formula & symmetry & functional & result \\
\hline
Tl$_{2}$CrPu$_{3}$O$_{12}$ & C2/m, no. 12 & r2SCAN+U & unit cell volume 557.6 Å³; number of atoms in the cell 36; volume per atom 15.49 Å³ \\
MgHg$_{4}$SeTe$_{4}$ & R3m, no. 160 & PET-OMAD-S (machine-learned potential) & unit cell volume (hexagonal axes, 30 atoms) 993.0 Å³ \\
TiCoPtIn & F-43m, no. 216 & r²SCAN & unit cell volume (Z = 4) 249.0 Å³ \\
In$_{8}$AsP$_{3}$Sb$_{4}$ & C2, no. 5 & PBEsol & unit cell volume (32 atoms) 961.4 Å³; volume per atom 30.04 Å³ \\
K$_{3}$Al$_{2}$(PO$_{4}$)$_{3}$ & Pna2$_{1}$, no. 33 & r2SCAN+rVV10 & unit cell volume 1210 Å³; number of atoms in the cell 80 \\
Mg$_{2}$Be$_{3}$Si & P6$_{3}$/mmc, no. 194 & r²SCAN & unit cell volume 152.8 Å³; number of formula units Z 2 \\
Ti$_{5}$Co$_{2}$ & C2/c, no. 15 & r²SCAN & unit cell volume 427.0 Å³; number of formula units Z 4 \\
PtPdSe$_{4}$ & P-1, no. 2 & HSE06+D3(BJ) & unit cell volume (6 atoms) 112.6 Å³; volume per atom 18.77 Å³ \\
CsCl-type PdMg & Pm-3m, no. 221 & PBEsol & unit cell volume (Z = 1) 31.02 Å³ \\
Ni$_{2}$PCl & P-4m2, no. 115 & PBE & unit cell volume (4 atoms) 63.68 Å³; volume per atom 15.92 Å³ \\
C$_{10}$H$_{10}$Br$_{6}$IN$_{2}$P & C2/m, no. 12 & rVV10 & unit cell volume 958.3 Å³; number of atoms in the cell 60 \\
MgPbSe2 & I-42d & PET-OMAD-S (machine-learned potential) & unit cell volume 511.0 Å³; number of atoms in the cell 16 \\
AsP$_{4}$ & Cmc2$_{1}$, no. 36 & HSEsol & unit cell volume (Z = 8) 934.8 Å³ \\
C49 TiSi$_{2}$ & Cmcm, no. 63 & r²SCAN & unit cell volume (Z = 4) 169.9 Å³ \\
SnSi$_{2}$CGe$_{2}$ & Imm2, no. 44 & BEEF-vdW & unit cell volume 239.2 Å³; number of atoms in the cell 12 \\
BiSbS$_{3}$ & R3m, no. 160 & PBE+D4 & unit cell volume (hexagonal axes) 367.6 Å³; number of atoms in the cell 15 \\
BaSrZrPdO6 & F-43m & PBEsol & unit cell volume 525.7 Å³; number of atoms in the cell 40; volume per atom 13.14 Å³ \\
Sc$_{6}$GeAs$_{2}$S$_{3}$ & C2/m, no. 12 & r²SCAN & unit cell volume (24 atoms) 462.2 Å³ \\
Be6TeO5 & P31m & r²SCAN & unit cell volume 109.0 Å³; number of formula units Z 1; volume per atom 9.080 Å³ \\
SnGe$_{2}$S$_{3}$ & P3m1, no. 156 & PBEsol & unit cell volume (Z = 1) 123.6 Å³ \\
MgTi2V2N5 & Pm & r²SCAN & unit cell volume (Z = 2) 181.0 Å³ \\
Rb4CdAs2 & R-3m & PET-OMAD-S+D3(BJ) (machine-learned potential) & unit cell volume (hexagonal axes, Z = 3) 817.7 Å³ \\
Na$_{2}$YBiO$_{4}$ & P2/m, no. 10 & LDA & unit cell volume (Z = 1) 110.4 Å³ \\
ZnIn$_{2}$Cl$_{2}$F$_{2}$ & C2/m, no. 12 & r2SCAN+rVV10 & unit cell volume (14 atoms) 292.9 Å³ \\